Calculated properties

Within r2SCAN+rVV10, the (110) facet of tetragonal SrPb4Te5 in I4/m is found to have a surface energy per unit area of 0.4 J/m^2.